Calculated properties

Compound, Symmetry, Method, Result
anti-Ruddlesden–Popper As₂Ca₄O, "I4/mmm, No. 139", PET-OMAD-S (machine-learned potential), unit cell volume (14 atoms) 309.3 Å³; volume per atom 22.09 Å³
V4TaC5, I4/m, PBEsol, unit cell volume (20 atoms) 185.0 Å³; volume per atom 9.250 Å³
rhombohedral In₂O₆SnZn, "R3, No. 146", r2SCAN+rVV10, "unit cell volume (hexagonal axes, 30 atoms) 357.9 Å³"
orthorhombic CuO₉P₃, "P2₁2₁2₁, No. 19", r2SCAN+U, unit cell volume (52 atoms) 608.9 Å³
TaNbN2, P-6m2, PET-MAD-S 1.6 (machine-learned potential), unit cell volume 42.53 Å³; number of formula units Z 1
hexagonal AgCo₃Mo₂, "P6̄m2, No. 187", r2SCAN, unit cell volume 81.45 Å³; number of atoms in the cell 6
Hf2CoCu, P4/mmm, r2SCAN, unit cell volume (4 atoms) 64.91 Å³
trigonal N₂Sc₃, "P3̄m1, No. 164", r2SCAN+SOC, unit cell volume (5 atoms) 70.72 Å³
LiBeBr3, P21/m, r2SCAN+rVV10, unit cell volume 238.5 Å³; number of formula units Z 2
La2SnO5, Pbam, r2SCAN, unit cell volume (16 atoms) 217.9 Å³; volume per atom 13.62 Å³
Ca2RhLiN, P4/mmm, PBEsol, unit cell volume 94.43 Å³; number of atoms in the cell 5
rhombohedral ClIn₂Sb, "R3̄m, No. 166", PET-OMAD-S (machine-learned potential), unit cell volume (hexagonal axes) 335.4 Å³; number of atoms in the cell 12